Computed values

α-Si3N4 (P31c) by PBEsol → unit cell volume (Z = 4) 294.6 Å³
Na2CePaS4 (P2/m, #10) by r2SCAN → unit cell volume 193.0 Å³, number of atoms in the cell 8
rocksalt SrSe (Fm-3m, #225) by B3LYP → unit cell volume 256.1 Å³, number of atoms in the cell 8
CdSnO2 (P4mm) by r2SCAN+D3(BJ) → unit-cell volume (4 atoms) 66.61 Å³
NaBiF4 (I4_1/a, #88) by r2SCAN → volume of the unit cell 341.5 Å³, number of formula units Z 4
HfNiCu2 (Pmmn, #59) by r2SCAN → unit-cell volume 107.5 Å³, number of atoms in the cell 8, volume per atom 13.44 Å³
Ca2IrPdI (P-6m2) by r2SCAN → volume of the conventional unit cell (Z = 1) 134.4 Å³
Mn3Fe3Sn2 (P4mm, #99) by PET-OMat-S (machine-learned potential) → cell volume (Z = 1) 112.8 Å³
MgTiAu4 (Cmmm, #65) by HSE12 → unit-cell volume 202.9 Å³, number of atoms in the cell 12
CoRhSi4 (I422) by HSE06 → cell volume 154.2 Å³, number of atoms in the cell 12
ZrRuGa (Imma) by r2SCAN+SOC → volume of the unit cell (12 atoms) 197.5 Å³
Tb7CoI12 (R-3, #148) by r2SCAN → volume of the conventional unit cell (hexagonal axes, Z = 3) 2279 Å³